Q: What does r2SCAN meta-GGA give for Pt5La2B in I4mm?
A: The Fermi-level DOS including spin-orbit effects is 0.24 per eV per atom and the cohesive energy Ec including the spin-orbit interaction is 5.89 eV per atom.

Q: What does r2SCAN meta-GGA give for Ag2NiTi2Se6 in P-31m?
A: The in-plane (ab) hole effective mass is 0.32 m0 and the hole effective mass along c is 1.4 m0.

Task: estimate the r2SCAN meta-GGA result for AlPd2Zr2Sb in I-42d.
Answer: highest polar LO phonon frequency 284 cm⁻¹

Q: What does r2SCAN+rVV10 with HSE06 band edges give for the Se_Cd defect in CdMg2Se3 in Cc?
A: The E(+/2+) - E_VBM is 0.34 eV, the E_CBM - E(+/2+) is 2.55 eV, the E(0/+) - E_VBM is 0.85 eV, the E_CBM - E(0/+) is 2.04 eV, the E(-/0) - E_VBM is 2.15 eV and the E_CBM - E(-/0) is 0.74 eV.

Q: What does r2SCAN meta-GGA give for Mn3W2Si in P63/mmc?
A: The unscreened intraband plasma energy is 1.97 eV, the unscreened plasma energy (minimum over polarisation directions) is 1.82 eV, the position of the lowest plasmon resonance is 23.43 eV, the solar absorptance at zero transmittance is 40 %, the visible transmittance T_vis at a film thickness of 10 nm is 17 % and the width of the hyperbolic frequency range is 0.00 eV.

Task: estimate the DFT (PBEsol) result for MgAl2O4 spinel in Fd-3m (-1.6% biaxial strain in the (111) plane).
Answer: lowest zone-center optical phonon frequency (negative if imaginary) 247.0 cm⁻¹, orientation-averaged phonon thermal conductivity at 300 K 38.79 W/(m K), lattice contribution to the thermal conductivity normal to the c axis at 300 K 38.45 W/(m K), c-axis lattice thermal conductivity at 300 K 39.47 W/(m K) and directionally averaged lattice thermal conductivity at 300 K without isotope scattering 39.28 W/(m K)
In the lab, unstrained MgAl2O4 (spinel, Fd-3m) shows a thermal conductivity of 14.6 W/(m K) (300 K) and a thermal conductivity of 15.1 W/(m K) (ceramic).

Task: estimate the HSE06 hybrid DFT result for Ta2VO6 in P42/mnm.
Answer: calculated band gap 1.62 eV

Task: estimate the r2SCAN meta-GGA result for BaBi2O6 in P-31m.
Answer: electronic dielectric permittivity εel (r2SCAN meta-GGA) 3.98